Simulation summary

| Crystal | Symmetry | Method | Result |
|---|---|---|---|
| LiGaOTe | P3m1 | SevenNet-l3i5 (machine-learned potential) | volume of the unit cell 79.47 Å³; number of atoms in the cell 4; volume per atom 19.87 Å³ |
| SrN3Cl | P21/m, no. 11 | BEEF-vdW | unit cell volume (Z = 2) 181.1 Å³ |
| LaSe2 | P21/c | PET-OMat-S (machine-learned potential) | cell volume 316.0 Å³; number of atoms in the cell 12 |
| Sc2Hf3ZrN6 | C2/m, no. 12 | r²SCAN | unit-cell volume 277.9 Å³; number of atoms in the cell 24 |
| SrLaGa2 | P21/m, no. 11 | r²SCAN | unit cell volume 237.2 Å³; number of atoms in the cell 8; volume per atom 29.65 Å³ |
| Rb2Hg3ZnF12 | R-3m | r²SCAN | volume of the unit cell (hexagonal axes) 1028 Å³; number of formula units Z 3; volume per atom 19.04 Å³ |
| CsLi2BiBr6 | R-3, no. 148 | r²SCAN+D4 | cell volume V (hexagonal axes, Z = 3) 1100 Å³ |
| Rb2SnHg2Te4 | C2/m, no. 12 | r²SCAN+SOC | volume of the conventional unit cell (18 atoms) 659.9 Å³ |